DFT results

Calculations on scandium(III) sulfide (space group C2/m) with r²SCAN + spin-orbit coupling yield a undoped conductivity over relaxation time (best conducting, 600 K) of 2.9e-05 ×10¹⁸ per Ω m s, a undoped conductivity over relaxation time (best conducting, 900 K) of 0.0037 ×10¹⁸ per Ω m s, a undoped conductivity over relaxation time (second, 600 K) of 2.4e-05 ×10¹⁸ per Ω m s, a undoped conductivity over relaxation time (second, 900 K) of 0.0032 ×10¹⁸ per Ω m s, a undoped conductivity over relaxation time (third, 600 K) of 2.2e-05 ×10¹⁸ per Ω m s and a undoped conductivity over relaxation time (third, 900 K) of 0.0031 ×10¹⁸ per Ω m s.
With r²SCAN + spin-orbit coupling, we obtain for Tm2NiAs2 (space group P63/mmc) (remark: The undoped crystal's own electrons and holes change the coefficient by 10 μV/K or more up to 10²¹ per cm³ at 300 K, up to 10²¹ at 600 K and up to 10²¹ at 900 K, and the second set's often at heavier doping and lower temperature too. Those values, of which some even have their sign reversed, hang on the overlap, and on giving electrons and holes the same relaxation time. r2SCAN can close a real gap. In the DFT code and without spin-orbit coupling, HSE06 gives these bands no gap) a undoped conductivity over relaxation time (300 K) of 88 ×10¹⁸ per Ω m s, a undoped conductivity over relaxation time (600 K) of 92 ×10¹⁸ per Ω m s and a undoped conductivity over relaxation time (900 K) of 96 ×10¹⁸ per Ω m s.
With HSE06 + spin-orbit coupling, we obtain for wurtzite gallium arsenide a undoped conductivity over relaxation time (600 K) of 1.6e-05 ×10¹⁸ per Ω m s and a undoped conductivity over relaxation time (900 K) of 0.0019 ×10¹⁸ per Ω m s.
With r²SCAN + spin-orbit coupling, we obtain for Cu2ZnSiTe2Se2 (space group C2) (remark: The undoped crystal's own electrons and holes change the coefficient by 10 μV/K or more up to 10¹⁸ per cm³ at 600 K and up to 10¹⁹ at 900 K, and the second set's often at heavier doping and lower temperature too. Those values, of which some even have their sign reversed, hang on the gap, and on giving electrons and holes the same relaxation time. r2SCAN usually makes a gap too narrow. HSE06 gives these bands a gap of 1.24 eV) a undoped conductivity over relaxation time (best conducting, 600 K) of 0.0083 ×10¹⁸ per Ω m s, a undoped conductivity over relaxation time (best conducting, 900 K) of 0.14 ×10¹⁸ per Ω m s, a undoped conductivity over relaxation time (second, 600 K) of 0.0080 ×10¹⁸ per Ω m s, a undoped conductivity over relaxation time (second, 900 K) of 0.14 ×10¹⁸ per Ω m s, a undoped conductivity over relaxation time (third, 600 K) of 0.0073 ×10¹⁸ per Ω m s and a undoped conductivity over relaxation time (third, 900 K) of 0.12 ×10¹⁸ per Ω m s.
Calculations on Rb3Au7 (space group Cmmm) with HSE06 + spin-orbit coupling yield a undoped conductivity over relaxation time (a, 300 K) of 100 ×10¹⁸ per Ω m s, a undoped conductivity over relaxation time (a, 600 K) of 100 ×10¹⁸ per Ω m s, a undoped conductivity over relaxation time (a, 900 K) of 100 ×10¹⁸ per Ω m s, a undoped conductivity over relaxation time (b, 300 K) of 140 ×10¹⁸ per Ω m s, a undoped conductivity over relaxation time (b, 600 K) of 140 ×10¹⁸ per Ω m s and a undoped conductivity over relaxation time (b, 900 K) of 140 ×10¹⁸ per Ω m s.
Calculations on Zn(NH3)2Se4 (space group P21) with HSE06 + spin-orbit coupling yield a undoped conductivity over relaxation time (900 K) of 0.00018 ×10¹⁸ per Ω m s.
Calculations on Ca3VN3 (space group Cmcm) with HSE06 + spin-orbit coupling yield a undoped conductivity over relaxation time (900 K) of 0.00030 ×10¹⁸ per Ω m s.
Calculations on AgRhSe2 (space group R-3m) with HSE06 + spin-orbit coupling yield a undoped conductivity over relaxation time (600 K) of 0.010 ×10¹⁸ per Ω m s and a undoped conductivity over relaxation time (900 K) of 0.18 ×10¹⁸ per Ω m s.
Calculations on Na2OsO4 (space group P-62m) with r²SCAN + spin-orbit coupling (remark: The undoped crystal's own electrons and holes change the coefficient by 10 μV/K or more up to 10¹⁹ per cm³ at 600 K and up to 10²⁰ at 900 K, and the second set's often at heavier doping and lower temperature too. Those values hang on the gap, and on giving electrons and holes the same relaxation time. r2SCAN usually makes a gap too narrow. HSE06 gives these bands a gap of 1.79 eV) yield a undoped conductivity over relaxation time (300 K) of 0.00050 ×10¹⁸ per Ω m s, a undoped conductivity over relaxation time (600 K) of 0.19 ×10¹⁸ per Ω m s and a undoped conductivity over relaxation time (900 K) of 1.6 ×10¹⁸ per Ω m s.
Calculations on ScCuSi (space group P-62m) with HSE06 + spin-orbit coupling yield a undoped conductivity over relaxation time (a, 300 K) of 66 ×10¹⁸ per Ω m s, a undoped conductivity over relaxation time (a, 600 K) of 66 ×10¹⁸ per Ω m s, a undoped conductivity over relaxation time (a, 900 K) of 67 ×10¹⁸ per Ω m s, a undoped conductivity over relaxation time (c, 300 K) of 180 ×10¹⁸ per Ω m s, a undoped conductivity over relaxation time (c, 600 K) of 170 ×10¹⁸ per Ω m s and a undoped conductivity over relaxation time (c, 900 K) of 170 ×10¹⁸ per Ω m s.
With HSE06 + spin-orbit coupling, we obtain for tetragonal silver indium sulfide a undoped conductivity over relaxation time (a, 900 K) of 0.00056 ×10¹⁸ per Ω m s and a undoped conductivity over relaxation time (c, 900 K) of 0.00059 ×10¹⁸ per Ω m s.
Calculations on Ag3VS4 (space group Pmn21) with HSE06 + spin-orbit coupling yield a undoped conductivity over relaxation time (a, 900 K) of 0.0022 ×10¹⁸ per Ω m s, a undoped conductivity over relaxation time (b, 900 K) of 0.0017 ×10¹⁸ per Ω m s and a undoped conductivity over relaxation time (c, 900 K) of 0.0025 ×10¹⁸ per Ω m s.
Calculations on BiSbTe2S (space group R3m) with HSE06 + spin-orbit coupling yield a undoped conductivity over relaxation time (600 K) of 0.61 ×10¹⁸ per Ω m s and a undoped conductivity over relaxation time (900 K) of 1.6 ×10¹⁸ per Ω m s.
With HSE06 + spin-orbit coupling, we obtain for Be2Si2As3P (space group C2) a undoped conductivity over relaxation time (900 K) of 0.00056 ×10¹⁸ per Ω m s.
Calculations on TlTmSe2 (space group R-3m) with r²SCAN + spin-orbit coupling yield a undoped conductivity over relaxation time (900 K) of 0.0044 ×10¹⁸ per Ω m s.
Calculations on In5S5Br (space group Pmn21) with HSE06 + spin-orbit coupling yield a undoped conductivity over relaxation time (900 K) of 0.00015 ×10¹⁸ per Ω m s.